DFT results

We ran r²SCAN on KAlMo2O8 in P-4 and found that its cell volume is 251.0 Å³ and its number of atoms in the cell is 12.